Simulation summary

HSE06 + spin-orbit coupling gives AgYSrTe2S (space group Cmcm, #63) a conductivity-to-relaxation-time ratio (undoped, a direction, 900 K) of 0.0015 ×10¹⁸ per Ω m s, an undoped electrical conductivity over relaxation time along the b axis at 900 K of 0.00089 ×10¹⁸ per Ω m s and an intrinsic c-axis conductivity per unit relaxation time (σ_c/τ) at T = 900 K of 0.00029 ×10¹⁸ per Ω m s.
SevenNet-0 (machine-learned potential) gives Zn3AgKS2O2 (space group Cm, #8) a compression modulus of 53 GPa.
HSE06 gives CaFeO2I (space group C2/m) a magnitude of the largest Fe magnetic moment within atomic spheres of 3.86 μ_B and a magnitude of the largest O magnetic moment within atomic spheres of 0.11 μ_B.
MACE-MPA-0 (machine-learned potential) predicts that Mg2GeSiO6 (space group Cc, #9) has a formation enthalpy of -2.63 eV/atom.
r2SCAN+rVV10 with HSE06 band edges gives Ge on As's site in Ba3Si2As4 (space group C2/c) (site 8f at 0.25 0.2 0.29) a (0/+1) thermodynamic transition level above the valence band edge of 0.18 eV, a donor ionization energy (0/+1) of 1.15 eV, an acceptor ionization energy (-1/0) of 0.85 eV and a (-1/0) thermodynamic transition level below the conduction band edge of 0.47 eV.
r2SCAN+rVV10 predicts that Ba4Sb4Se11 (space group Pnnm, #58) has a net magnetization of 0.00 μ_B/atom.
r2SCAN predicts that ErRhSn intermetallic (space group P-62m, #189) has a single-axis rms displacement u_rms (Er, 298 K) of 0.085 Å, a single-axis rms displacement u_rms (Rh, 298 K) of 0.089 Å and a single-axis rms displacement u_rms (Sn, 298 K) of 0.083 Å.
r2SCAN predicts that the barium tantalum oxide Ba2Ta2O7 (space group Cmcm, #63) has a bulk modulus divided by modulus of rigidity of 1.61, a longitudinal speed of sound of 5.09 km/s, a shear wave velocity of 2.97 km/s, an average acoustic velocity of 3.29 km/s, a T_D of 399 K and a κ_L,min of 1.0 W/(m·K).
r2SCAN predicts that the (010) surface plane of rubidium zinc germanide Rb2ZnGe (space group Cmcm, #63) (t_film = 7.8 Å) has a WF of 1.79 eV.
r2SCAN gives GaZr4S8 (space group F-43m) an imaginary part of the interband dielectric function at 3 eV of 8.9 and an imaginary part of the interband dielectric function at 5 eV of 4.5.
HSE06 predicts that B on Si's site next to Ga on Si's site in diamond cubic Si (space group Fd-3m) has a binding energy of the complex (positive = bound) for Fermi energy at the valence band edge of 0.20 eV, a binding energy of the complex (positive = bound) for Fermi energy at mid-gap of -0.42 eV, a binding energy of the complex (positive = bound) for Fermi energy at the conduction band edge of -0.42 eV and a binding energy of the complex (positive = bound) for neutral pair from neutral constituents of 0.20 eV.
r2SCAN gives the barium gold tin antimonide Ba2Au4Sn3Sb (space group P-4m2, #115) an imaginary part of the interband dielectric function at 0.5 eV of 78, an imaginary part of the interband dielectric function at 0.75 eV of 45, an imaginary part of the interband dielectric function at 1 eV of 30, an imaginary part of the interband dielectric function at 1.25 eV of 18, an imaginary part of the interband dielectric function at 1.5 eV of 15 and an imaginary part of the interband dielectric function at 2 eV of 13.